First-principles data

Formula; Space group; Case; Functional; Average phonon linewidth-to-frequency ratio at 300 K from the Boltzmann transport equation with r2SCAN [%]; off-diagonal share of the lattice thermal conductivity at 300 K from r2SCAN Boltzmann transport [%]
ZrVO4; C2/c, no. 15; temperature: 300; Boltzmann equation in r2SCAN; 1.78; 6.04